{"formula": "C4H10CuIN2", "sg": "C2/m", "xc": "HSE06", "computed lowest direct bandgap [eV]": 3.87, "computed band-gap energy (incl. SOC) [eV]": 3.86, "computed smallest direct gap including spin–orbit coupling (SOC) [eV]": 3.86}
{"formula": "CsHgIrF6", "sg": "P312", "xc": "HSE06", "computed lowest direct bandgap [eV]": 2.31, "computed band-gap energy (incl. SOC) [eV]": 1.77, "computed smallest direct gap including spin–orbit coupling (SOC) [eV]": 1.91}